DFT results

| Formula | Symmetry | Functional | Result | observed |
|---|---|---|---|---|
| Cs$_4$Th$_2$(P$_2$S$_6$)$_3$ | No. 2 | r2SCAN+rVV10 | effective mass m$_n$* for electrons 9° away from the c axis 3.1 m0; effective electron mass at 22° to the b* axis 6.8 m0; m$_e$* at 3° from the (100) plane normal 40 m0 | - |
| Rb$_3$Y$_2$BiSe$_6$ | No. 12 | r2SCAN+rVV10 | conduction-band effective mass at 10° from the normal to the (001) plane 0.63 m0; m$_e$*[010] 0.81 m0; electron effective mass m$_e$* at 10° from a 0.92 m0 | - |
| Gd2(C3H2O6)3·6H2O | R32 | r2SCAN+rVV10 | ab-plane effective electron mass 13 m0 | - |
| titanium disulphide | No. 194 | r2SCAN+rVV10 | ab-plane effective electron mass 0.52 m0; electron m* (∥ c) 1.0 m0 | TiS2 (C6, P-3m1): electron mass = 1.5 m_e (single crystal, 9e+20 carriers per cm³, 298 K, n-type, Ti-rich) |
| Li3Ca2TaS6 | C2/m | r2SCAN | conduction-band effective mass along the [10$\bar{1}$] axis 0.83 m0; electron mass 2° off the [101] direction 1.1 m0; m$_e$*[010] 1.3 m0 | - |
| Cs$_6$H$_3$Br$_2$Cl | No. 12 | r2SCAN+rVV10 | electron mass 18° off the [10$\bar{1}$] direction 0.58 m0; conduction-band effective mass normal to that direction 0.53 m0 | - |
| LiAg2PSe4 | I-4 | r2SCAN | ab-plane effective electron mass 0.23 m0; electron m* (∥ c) 0.26 m0 | - |
| indium(I) tetraiodoindate(III) | No. 52 | r2SCAN+rVV10 | m$_e$*[010] 0.44 m0; electron effective mass along a 0.45 m0; electron m* (∥ c) 0.48 m0 | - |
| MgGaAlSe$_4$ | No. 82 | r2SCAN+rVV10 | ab-plane effective electron mass 0.22 m0; electron m* (∥ c) 0.36 m0 | - |
| YInTe$_2$ | No. 38 | r2SCAN+rVV10 | electron effective mass along a 0.031 m0; m$_e$*[010] 0.27 m0; electron m* (∥ c) 2.4 m0 | - |
| LiMn$_3$Ti$_2$O$_{10}$ | No. 1 | r2SCAN+U | conduction-band effective mass along the [1$\bar{1}$0] axis 4.6 m0; conduction-band effective mass along the [111] axis 40 m0 | - |
| AuGaSe$_2$ | No. 121 | r2SCAN+rVV10 | ab-plane effective electron mass 0.48 m0; electron m* (∥ c) 0.61 m0 | - |